DFT results

| Crystal | Space group | Case | Theory | Remark | Result |
|---|---|---|---|---|---|
| ZnHg2S3 | Cmc21, orthorhombic | p-type carriers | HSE06 + SOC | - | peak thermoelectric power factor per relaxation time at 300 K 8.0 ×10¹⁰ W/(m K² s); peak thermoelectric power factor per relaxation time at 600 K 27 ×10¹⁰ W/(m K² s); peak thermoelectric power factor per relaxation time at 900 K 47 ×10¹⁰ W/(m K² s) |
| LiMgN2H18B3 | P63/m, hexagonal | n-type carriers | r²SCAN + SOC | - | largest ratio of power factor to scattering time at 300 K with a thermopower of at least 100 μV/K in magnitude 3.5 ×10¹⁰ W/(m K² s) |
| Ba2LaAg5Se6 | C2/m | holes | HSE06 + SOC | - | peak thermoelectric power factor per relaxation time at 300 K 3.5 ×10¹⁰ W/(m K² s); peak thermoelectric power factor per relaxation time at 600 K 8.4 ×10¹⁰ W/(m K² s); peak thermoelectric power factor per relaxation time at 900 K 16 ×10¹⁰ W/(m K² s) |
| InBr3 (indium(III) bromide) | C2/m, monoclinic | n-type carriers | HSE06 + SOC | - | largest ratio of power factor to scattering time at 300 K with a thermopower of at least 100 μV/K in magnitude 5.2 ×10¹⁰ W/(m K² s) |
| Rh3YC | Pm-3m, cubic | p-type carriers | HSE06 + SOC | - | peak thermoelectric power factor per relaxation time at 300 K 4.3 ×10¹⁰ W/(m K² s); peak thermoelectric power factor per relaxation time at 600 K 12 ×10¹⁰ W/(m K² s); peak thermoelectric power factor per relaxation time at 900 K 20 ×10¹⁰ W/(m K² s) |
| AsTeSe3 | P21/m, monoclinic | p-type carriers | r²SCAN + SOC | The undoped crystal's own electrons and holes change the coefficient by 10 μV/K or more up to 10²¹ per cm³ at 300 K, up to 10²¹ at 600 K and up to 10²¹ at 900 K, and the second set's often at heavier doping and lower temperature too. Those values, of which some even have their sign reversed, hang on the overlap, and on giving electrons and holes the same relaxation time. r2SCAN can close a real gap. HSE06 gives these bands no gap | peak thermoelectric power factor per relaxation time at 300 K 0.014 ×10¹⁰ W/(m K² s); peak thermoelectric power factor per relaxation time at 600 K 0.015 ×10¹⁰ W/(m K² s); peak thermoelectric power factor per relaxation time at 900 K 0.027 ×10¹⁰ W/(m K² s) |
| Rh4GaLiO8 | F-43m, cubic | n-type carriers | r²SCAN + SOC | The undoped crystal's own electrons and holes change the coefficient by 10 μV/K or more up to 10¹⁸ per cm³ at 900 K, and the second set's often at heavier doping and lower temperature too. Those values hang on the gap, and on giving electrons and holes the same relaxation time. r2SCAN usually makes a gap too narrow. HSE06 gives these bands a gap of 2.67 eV | peak thermoelectric power factor per relaxation time at 300 K 9.2 ×10¹⁰ W/(m K² s); peak thermoelectric power factor per relaxation time at 600 K 24 ×10¹⁰ W/(m K² s); peak thermoelectric power factor per relaxation time at 900 K 42 ×10¹⁰ W/(m K² s) |
| Ca2Pd3O8 | R-3m | holes | r²SCAN + SOC | The undoped crystal's own electrons and holes change the coefficient by 10 μV/K or more up to 10¹⁹ per cm³ at 900 K, and the second set's often at heavier doping and lower temperature too. Those values, of which some even have their sign reversed, hang on the gap, and on giving electrons and holes the same relaxation time. r2SCAN usually makes a gap too narrow. HSE06 gives these bands a gap of 2.78 eV; The holes are so heavy that they may hop rather than move in bands, which the calculation assumes | peak thermoelectric power factor per relaxation time at 300 K 9.0 ×10¹⁰ W/(m K² s); peak thermoelectric power factor per relaxation time at 600 K 12 ×10¹⁰ W/(m K² s); peak thermoelectric power factor per relaxation time at 900 K 15 ×10¹⁰ W/(m K² s) |
| VNaO2F2 | P21, monoclinic | p-type carriers | r²SCAN + SOC | - | peak thermoelectric power factor per relaxation time at 300 K 34 ×10¹⁰ W/(m K² s); peak thermoelectric power factor per relaxation time at 600 K 48 ×10¹⁰ W/(m K² s); peak thermoelectric power factor per relaxation time at 900 K 53 ×10¹⁰ W/(m K² s) |
| Cu2SiSeS2 | Imm2, orthorhombic | n-type carriers | r²SCAN + SOC | The undoped crystal's own electrons and holes change the coefficient by 10 μV/K or more up to 10¹⁸ per cm³ at 600 K and up to 10¹⁹ at 900 K, and the second set's often at heavier doping and lower temperature too. Those values hang on the gap, and on giving electrons and holes the same relaxation time. r2SCAN usually makes a gap too narrow. HSE06 gives these bands a gap of 1.26 eV | peak thermoelectric power factor per relaxation time at 300 K 11 ×10¹⁰ W/(m K² s); peak thermoelectric power factor per relaxation time at 600 K 33 ×10¹⁰ W/(m K² s); peak thermoelectric power factor per relaxation time at 900 K 54 ×10¹⁰ W/(m K² s) |
| rock-salt indium nitride | - | n-type carriers | r²SCAN + SOC | The undoped crystal's own electrons and holes change the coefficient by 10 μV/K or more up to 10¹⁸ per cm³ at 600 K and up to 10¹⁹ at 900 K, and the second set's often at heavier doping and lower temperature too. Those values hang on the gap, and on giving electrons and holes the same relaxation time. r2SCAN usually makes a gap too narrow. HSE06 gives these bands a gap of 0.96 eV | peak thermoelectric power factor per relaxation time at 300 K 1.2 ×10¹⁰ W/(m K² s); peak thermoelectric power factor per relaxation time at 600 K 3.2 ×10¹⁰ W/(m K² s); peak thermoelectric power factor per relaxation time at 900 K 6.9 ×10¹⁰ W/(m K² s) |
| monoclinic MoY2O6 | - | p-type carriers | r²SCAN + SOC | - | peak thermoelectric power factor per relaxation time at 300 K 8.9 ×10¹⁰ W/(m K² s); peak thermoelectric power factor per relaxation time at 600 K 12 ×10¹⁰ W/(m K² s); peak thermoelectric power factor per relaxation time at 900 K 14 ×10¹⁰ W/(m K² s) |
| Ta2Li16ON8 | R-3, rhombohedral | n-type carriers | HSE06 + SOC | - | peak thermoelectric power factor per relaxation time at 300 K 11 ×10¹⁰ W/(m K² s); peak thermoelectric power factor per relaxation time at 600 K 27 ×10¹⁰ W/(m K² s); peak thermoelectric power factor per relaxation time at 900 K 39 ×10¹⁰ W/(m K² s) |
| AlCuTeSe | Cc, monoclinic | n-type carriers | HSE06 + SOC | - | largest ratio of power factor to scattering time at 300 K with a thermopower of at least 100 μV/K in magnitude 1.6 ×10¹⁰ W/(m K² s) |
| rock-salt lanthanum phosphide | - | p-type carriers | HSE06 + SOC | - | largest ratio of power factor to scattering time at 300 K with a thermopower of at least 100 μV/K in magnitude 5.8 ×10¹⁰ W/(m K² s); largest ratio of power factor to scattering time at 600 K with a thermopower of at least 100 μV/K in magnitude 52 ×10¹⁰ W/(m K² s) |
| LaAlGe | I41md | holes | HSE06 + SOC | - | peak thermoelectric power factor per relaxation time at 300 K 23 ×10¹⁰ W/(m K² s); peak thermoelectric power factor per relaxation time at 600 K 52 ×10¹⁰ W/(m K² s); peak thermoelectric power factor per relaxation time at 900 K 58 ×10¹⁰ W/(m K² s) |
| IrSbAs | P21/c, monoclinic | n-type carriers | HSE06 + SOC | - | peak thermoelectric power factor per relaxation time at 300 K 27 ×10¹⁰ W/(m K² s); peak thermoelectric power factor per relaxation time at 600 K 61 ×10¹⁰ W/(m K² s); peak thermoelectric power factor per relaxation time at 900 K 84 ×10¹⁰ W/(m K² s) |
| Ba4AsPO | Cmcm, orthorhombic | p-type carriers | HSE06 + SOC | - | peak thermoelectric power factor per relaxation time at 300 K 7.9 ×10¹⁰ W/(m K² s); peak thermoelectric power factor per relaxation time at 600 K 21 ×10¹⁰ W/(m K² s); peak thermoelectric power factor per relaxation time at 900 K 32 ×10¹⁰ W/(m K² s) |
| SrAg4Sb2 | R-3m | holes | HSE06 + SOC | - | peak thermoelectric power factor per relaxation time at 300 K 0.93 ×10¹⁰ W/(m K² s); peak thermoelectric power factor per relaxation time at 600 K 2.2 ×10¹⁰ W/(m K² s) |
| Sb2Te3 (antimony(III) telluride) | P-3m1, trigonal | p-type carriers | r²SCAN + SOC | The undoped crystal's own electrons and holes change the coefficient by 10 μV/K or more up to 10¹⁸ per cm³ at 300 K, up to 10¹⁹ at 600 K and up to 10²⁰ at 900 K, and the second set's often at heavier doping and lower temperature too. Those values hang on the gap, and on giving electrons and holes the same relaxation time. r2SCAN usually makes a gap too narrow. HSE06 gives these bands a gap of 0.16 eV | largest ratio of power factor to scattering time at 300 K with a thermopower of at least 100 μV/K in magnitude 11 ×10¹⁰ W/(m K² s) |
| Al2Mg2Te2Se3 | P-3m1, trigonal | n-type carriers | r²SCAN + SOC | - | peak thermoelectric power factor per relaxation time at 300 K 13 ×10¹⁰ W/(m K² s); peak thermoelectric power factor per relaxation time at 600 K 34 ×10¹⁰ W/(m K² s); peak thermoelectric power factor per relaxation time at 900 K 60 ×10¹⁰ W/(m K² s) |